Compound  Symmetry  Functional  Result
hexagonal ScInS2  P6_3/mmc  r²SCAN  energy above the ground-state hull 42 meV per atom; atomisation energy per atom 4.59 eV atom⁻¹; D_calc 4.13 g cm⁻³
Ba2SrB6O12  R-3c  r²SCAN  energy above the ground-state hull 2 meV per atom; atomisation energy per atom 6.58 eV atom⁻¹; D_calc 3.69 g cm⁻³
tetragonal CsLiUF8  I-4  r²SCAN  energy above the ground-state hull 42 meV per atom; atomisation energy per atom 4.73 eV atom⁻¹; D_calc 4.50 g cm⁻³; formation energy per atom including spin-orbit coupling -3.411 eV atom⁻¹
C8H14N4S  P-1  r2SCAN+rVV10  energy above the ground-state hull 195 meV per atom; atomisation energy per atom 4.39 eV atom⁻¹; D_calc 1.37 g cm⁻³
hexagonal Cs2ZrGe3O9  P6_3/m  r²SCAN  energy above the ground-state hull 0.0 meV per atom; atomisation energy per atom 5.28 eV atom⁻¹; D_calc 4.73 g cm⁻³
PuBr3Cl  Imma  r2SCAN+rVV10  energy above the ground-state hull 46 meV per atom; atomisation energy per atom 3.57 eV atom⁻¹; D_calc 5.21 g cm⁻³; formation energy per atom including spin-orbit coupling -1.695 eV atom⁻¹
trigonal Cs3In2F9  P-3m1  r²SCAN  energy above the ground-state hull 48 meV per atom; atomisation energy per atom 3.97 eV atom⁻¹; D_calc 4.80 g cm⁻³
tetragonal BiMn2PaO8  I-4m2  r2SCAN+U  energy above the ground-state hull 211 meV per atom; D_calc 6.88 g cm⁻³; formation energy per atom including spin-orbit coupling -2.141 eV atom⁻¹
monoclinic LaCuTeS  P2_1/c  r²SCAN  energy above the ground-state hull 0.0 meV per atom; atomisation energy per atom 4.77 eV atom⁻¹; D_calc 6.33 g cm⁻³; formation energy per atom including spin-orbit coupling -1.499 eV atom⁻¹
triclinic Rb2BaPu3O12  P-1  r2SCAN+U  energy above the ground-state hull 39 meV per atom; D_calc 6.41 g cm⁻³
monoclinic Li2FeF5  C2/c  r2SCAN+U  energy above the ground-state hull 8 meV per atom; D_calc 3.27 g cm⁻³
tetragonal Ba2MnTaO6  I4/mmm  r2SCAN+U  energy above the ground-state hull 2 meV per atom; D_calc 7.48 g cm⁻³; formation energy per atom including spin-orbit coupling -3.075 eV atom⁻¹
trigonal FrK2Yb(PO4)2  P-3m1  r²SCAN  energy above the ground-state hull 0.0 meV per atom; D_calc 4.98 g cm⁻³; formation energy per atom including spin-orbit coupling -2.729 eV atom⁻¹
monoclinic K2NiSnO4  C2  r2SCAN+U  energy above the ground-state hull 95 meV per atom; D_calc 4.13 g cm⁻³; formation energy per atom including spin-orbit coupling -1.603 eV atom⁻¹
monoclinic Li2Pb5Cl12  C2/m  r2SCAN+rVV10  energy above the ground-state hull 50 meV per atom; atomisation energy per atom 3.37 eV atom⁻¹; D_calc 4.78 g cm⁻³; formation energy per atom including spin-orbit coupling -1.469 eV atom⁻¹
orthorhombic AgBi3O4Cl2  Amm2  r²SCAN  energy above the ground-state hull 7 meV per atom; atomisation energy per atom 3.58 eV atom⁻¹; D_calc 7.84 g cm⁻³; formation energy per atom including spin-orbit coupling -1.076 eV atom⁻¹
Cs2Bi2USe6  C2/m  r2SCAN+rVV10  energy above the ground-state hull 0.0 meV per atom; atomisation energy per atom 3.73 eV atom⁻¹; D_calc 5.90 g cm⁻³; formation energy per atom including spin-orbit coupling -1.048 eV atom⁻¹
orthorhombic Ba4BiInO8  Cmmm  r²SCAN  energy above the ground-state hull 0.0 meV per atom; atomisation energy per atom 4.91 eV atom⁻¹; D_calc 6.88 g cm⁻³; formation energy per atom including spin-orbit coupling -2.336 eV atom⁻¹
triclinic C12H10BrN3O2S  P-1  r2SCAN+rVV10  energy above the ground-state hull 283 meV per atom; atomisation energy per atom 4.96 eV atom⁻¹; D_calc 1.79 g cm⁻³
tetragonal NaGdOSe  I-4m2  r²SCAN  energy above the ground-state hull 73 meV per atom; atomisation energy per atom 5.10 eV atom⁻¹; D_calc 5.36 g cm⁻³
trigonal MnPtI6  P-31m  r2SCAN+U+rVV10  energy above the ground-state hull 36 meV per atom; D_calc 5.77 g cm⁻³; formation energy per atom including spin-orbit coupling -0.369 eV atom⁻¹
triclinic LaBN2  P-1  r²SCAN  energy above the ground-state hull 0.0 meV per atom; atomisation energy per atom 6.49 eV atom⁻¹; D_calc 5.78 g cm⁻³
rhombohedral K3YI6  R-3  r2SCAN+rVV10  energy above the ground-state hull 32 meV per atom; atomisation energy per atom 3.23 eV atom⁻¹; D_calc 3.49 g cm⁻³; formation energy per atom including spin-orbit coupling -1.626 eV atom⁻¹
monoclinic Pb2V5O12  P2/c  r2SCAN+U  energy above the ground-state hull 1 meV per atom; D_calc 5.66 g cm⁻³; formation energy per atom including spin-orbit coupling -2.240 eV atom⁻¹
Rb3Mg2CdF9  P-3m1  r²SCAN  energy above the ground-state hull 2 meV per atom; atomisation energy per atom 4.25 eV atom⁻¹; D_calc 4.50 g cm⁻³
tetragonal Ag4TeO5  I4/m  r²SCAN  energy above the ground-state hull 18 meV per atom; atomisation energy per atom 3.33 eV atom⁻¹; D_calc 7.72 g cm⁻³; formation energy per atom including spin-orbit coupling -0.523 eV atom⁻¹
trigonal KCuZrCl6  P-31c  r2SCAN+rVV10  energy above the ground-state hull 55 meV per atom; atomisation energy per atom 3.95 eV atom⁻¹; D_calc 2.77 g cm⁻³
tetragonal Bi2Cu2ZrO4Se2  I4/mmm  r²SCAN  energy above the ground-state hull 52 meV per atom; atomisation energy per atom 4.63 eV atom⁻¹; D_calc 8.41 g cm⁻³; formation energy per atom including spin-orbit coupling -1.416 eV atom⁻¹
triclinic CaSi2O5  -  r²SCAN  energy above the ground-state hull 62 meV per atom; atomisation energy per atom 6.32 eV atom⁻¹; D_calc 3.55 g cm⁻³
CsRbTl2Br4  P2/m  r2SCAN+rVV10  energy above the ground-state hull 40 meV per atom; atomisation energy per atom 2.98 eV atom⁻¹; D_calc 4.95 g cm⁻³; formation energy per atom including spin-orbit coupling -1.404 eV atom⁻¹
Na4UMo4O16  I41/a  r2SCAN+U  energy above the ground-state hull 0.0 meV per atom; D_calc 4.25 g cm⁻³
Cs4PaU3S12  Im-3m  r2SCAN+rVV10  energy above the ground-state hull 0.0 meV per atom; atomisation energy per atom 4.96 eV atom⁻¹; D_calc 5.39 g cm⁻³; formation energy per atom including spin-orbit coupling -1.727 eV atom⁻¹